Simulation summary

r²SCAN+rVV10 shifted to the HSE06 gap predicts that CsZnCrSe3 [P21/m] has a static index of refraction (electronic only) of 2.56, a high-frequency dielectric constant ε∞ of 6.53, a RI at 589 nm of 3.12, a static electronic birefringence of 0.237, a Δn(589 nm) of 0.722 and a direct absorption onset at α = 1 μm⁻¹ of 1.93 eV. r²SCAN+rVV10 shifted to the HSE06 gap gives Mn1 Po4 Sn1 Tl2 [I-42m] a static index of refraction (electronic only) of 3.98, a high-frequency dielectric constant ε∞ of 15.8, a RI at 589 nm of 4.11, a static electronic birefringence of 0.223, a Δn(589 nm) of 0.081 and a direct absorption onset at α = 1 μm⁻¹ of 0.90 eV. r²SCAN+rVV10 shifted to the HSE06 gap predicts that C12H16Cl2O3S [P-1] has a static index of refraction (electronic only) of 1.70, a high-frequency dielectric constant ε∞ of 2.88, a RI at 589 nm of 1.72, a static electronic birefringence of 0.207, a Δn(589 nm) of 0.232 and an Abbe coefficient of 34. r²SCAN+rVV10 shifted to the HSE06 gap predicts that Ca1 Cd1 Rb2 Sb2 [Ibam] has a static index of refraction (electronic only) of 2.72, a high-frequency dielectric constant ε∞ of 7.41, a RI at 589 nm of 3.51, a static electronic birefringence of 0.186, a Δn(589 nm) of 0.391 and a direct absorption onset at α = 1 μm⁻¹ of 1.97 eV. r²SCAN+U shifted to the HSE06 gap gives iron antimonate (FeSbO4) [I-4m2] a static index of refraction (electronic only) of 2.01, a high-frequency dielectric constant ε∞ of 4.03, a RI at 589 nm of 2.07, a static electronic birefringence of 0.007, a Δn(589 nm) of 0.022 and an Abbe coefficient of 21. r²SCAN shifted to the HSE06 gap predicts that Ca1 Ir1 O6 Si1 [P-31c] has a static index of refraction (electronic only) of 2.41, a high-frequency dielectric constant ε∞ of 5.82, a RI at 589 nm of 3.19, a static electronic birefringence of 0.457, a Δn(589 nm) of 1.798 and a direct absorption onset at α = 1 μm⁻¹ of 1.82 eV. r²SCAN shifted to the HSE06 gap predicts that Cu1 O8 P2 Sn1 [P21/m] has a static index of refraction (electronic only) of 1.69, a high-frequency dielectric constant ε∞ of 2.84, a RI at 589 nm of 1.71, a static electronic birefringence of 0.062, a Δn(589 nm) of 0.072 and an Abbe coefficient of 46. r²SCAN+U shifted to the HSE06 gap predicts that Mg6 Mn1 O8 Zn1 [P4/mmm] has a static index of refraction (electronic only) of 1.79, a high-frequency dielectric constant ε∞ of 3.21, a RI at 589 nm of 1.82, a static electronic birefringence of 0.017, a Δn(589 nm) of 0.020 and an Abbe coefficient of 46. r²SCAN+rVV10 shifted to the HSE06 gap predicts that TaBr2F2 [Immm] has a static index of refraction (electronic only) of 2.05, a high-frequency dielectric constant ε∞ of 4.20, a RI at 589 nm of 2.14, a static electronic birefringence of 0.515, a Δn(589 nm) of 0.641 and an Abbe coefficient of 15. r²SCAN+rVV10 shifted to the HSE06 gap gives (H3O)4(SO4)2·9H2O [Cm] a static index of refraction (electronic only) of 1.47, a high-frequency dielectric constant ε∞ of 2.16, a RI at 589 nm of 1.48, a static electronic birefringence of 0.008, a Δn(589 nm) of 0.008 and an Abbe coefficient of 90. r²SCAN shifted to the HSE06 gap gives Na3 Pu1 S8 Sc3 [R-3m] a static index of refraction (electronic only) of 2.34, a high-frequency dielectric constant ε∞ of 5.46, a RI at 589 nm of 2.58, a static electronic birefringence of 0.282, a Δn(589 nm) of 0.493 and a direct absorption onset at α = 1 μm⁻¹ of 2.22 eV. Measurements on NdP5O14 (P21/c) find a refractive index of 1.62 (single crystal). r²SCAN shifted to the HSE06 gap gives neodymium pentaphosphate (NdP5O14) [Pmna] a static index of refraction (electronic only) of 1.60, a high-frequency dielectric constant ε∞ of 2.56, a RI at 589 nm of 1.61, a static electronic birefringence of 0.022, a Δn(589 nm) of 0.022 and an Abbe coefficient of 79. r²SCAN+rVV10 shifted to the HSE06 gap predicts that C24H26N4O6S2 [P-1] has a static index of refraction (electronic only) of 1.87, a high-frequency dielectric constant ε∞ of 3.51, a RI at 589 nm of 2.06, a static electronic birefringence of 0.618, a Δn(589 nm) of 0.992 and a direct absorption onset at α = 1 μm⁻¹ of 2.68 eV. r²SCAN+rVV10 shifted to the HSE06 gap predicts that F16 H4 Mg1 Sb2 [P-1] has a static index of refraction (electronic only) of 1.42, a high-frequency dielectric constant ε∞ of 2.01, a RI at 589 nm of 1.42, a static electronic birefringence of 0.027, a Δn(589 nm) of 0.028 and an Abbe coefficient of 93. r²SCAN shifted to the HSE06 gap predicts that Cr1 Mo1 N4 Rb2 [R3] has a static index of refraction (electronic only) of 3.21, a high-frequency dielectric constant ε∞ of 10.3, a RI at 589 nm of 4.79, a static electronic birefringence of 0.069, a Δn(589 nm) of 0.043 and a direct absorption onset at α = 1 μm⁻¹ of 1.54 eV. r²SCAN+U shifted to the HSE06 gap predicts that Ba3 F2 Mn2 O14 V4 [C2/m] has a static index of refraction (electronic only) of 1.97, a high-frequency dielectric constant ε∞ of 3.88, a RI at 589 nm of 2.03, a static electronic birefringence of 0.096, a Δn(589 nm) of 0.121 and an Abbe coefficient of 23. r²SCAN+rVV10 shifted to the HSE06 gap predicts that C7H12N2O2 [P-1] has a static index of refraction (electronic only) of 1.63, a high-frequency dielectric constant ε∞ of 2.65, a RI at 589 nm of 1.65, a static electronic birefringence of 0.178, a Δn(589 nm) of 0.191 and an Abbe coefficient of 54. r²SCAN+rVV10 shifted to the HSE06 gap gives Cs1 Dy1 S2 [P63/mmc] a static index of refraction (electronic only) of 2.18, a high-frequency dielectric constant ε∞ of 4.75, a RI at 589 nm of 2.28, a static electronic birefringence of 0.051, a Δn(589 nm) of 0.063 and an Abbe coefficient of 16. r²SCAN shifted to the HSE06 gap predicts that O12 Te3 Ti1 Tl2 [C2] has a static index of refraction (electronic only) of 2.03, a high-frequency dielectric constant ε∞ of 4.13, a RI at 589 nm of 2.09, a static electronic birefringence of 0.068, a Δn(589 nm) of 0.081 and an Abbe coefficient of 24. Experiment gives Y2O3 (Ia-3) a refractive index of 1.86 (at 4000 nm) and an electronic permittivity of 3.7 (from n squared). r²SCAN shifted to the HSE06 gap predicts that A-type yttrium oxide has a static index of refraction (electronic only) of 1.98, a high-frequency dielectric constant ε∞ of 3.91, a RI at 589 nm of 2.01, a static electronic birefringence of 0.046, a Δn(589 nm) of 0.047 and an Abbe coefficient of 43. r²SCAN+rVV10 shifted to the HSE06 gap gives C11H15N3O3S [P-1] a static index of refraction (electronic only) of 1.78, a high-frequency dielectric constant ε∞ of 3.17, a RI at 589 nm of 1.83, a static electronic birefringence of 0.333, a Δn(589 nm) of 0.405 and an Abbe coefficient of 19. r²SCAN shifted to the HSE06 gap gives Cs2 H2 O4 Si1 [P-1] a static index of refraction (electronic only) of 1.60, a high-frequency dielectric constant ε∞ of 2.56, a RI at 589 nm of 1.62, a static electronic birefringence of 0.032, a Δn(589 nm) of 0.033 and an Abbe coefficient of 60. r²SCAN shifted to the HSE06 gap gives Ge1 I1 O6 Rb1 [P312] a static index of refraction (electronic only) of 1.72, a high-frequency dielectric constant ε∞ of 2.95, a RI at 589 nm of 1.74, a static electronic birefringence of 0.059, a Δn(589 nm) of 0.065 and an Abbe coefficient of 44. r²SCAN shifted to the HSE06 gap gives O8 Pd1 S2 Sr1 [R-3] a static index of refraction (electronic only) of 1.78, a high-frequency dielectric constant ε∞ of 3.15, a RI at 589 nm of 1.81, a static electronic birefringence of 0.008, a Δn(589 nm) of 0.010 and an Abbe coefficient of 31.